{"formula": "HfNbFe3Al", "sg": "R3m", "xc": "r2SCAN", "bulk modulus K [GPa]": 157}